Computed values

formula & space group & system & theory & surface electron affinity χ [eV] \\
\hline
In$_6$MoO$_{12}$(11-20) surface & R-3, no. 148 & top layer In, then O, O, In and O, from the bulk band edges & r²SCAN & 3.36 \\
ZnZr(SO$_4$)$_3$(11-20) surface & R3c, no. 161 & top layer 4 O, then S and S, from the bulk band edges & HSE06 & 4.83 \\
Mg$_2$ZnO$_3$(10-11) surface & P-3m1, no. 164 & top layer a half-occupied layer of Zn, then O, from the bulk band edges & r²SCAN & 1.40 \\
CaZnSbF(100) surface & P4/nmm, no. 129 & top layer CaZnSbF, then CaZnSbF, from the bulk band edges & r²SCAN & 3.06 \\